Computed values

HSE06+BSE run on BNH5Br (Cmc21), on the lattice of BNH5Cl finished: lowest direct exciton binding energy = 1.510 eV, lowest bright exciton energy = 5.239 eV, onset energy of strong light absorption (abs. coeff. 10/μm) = 5.653 eV, R(589 nm) = 9.168 %, refractive index n (λ = 589 nm) = 1.869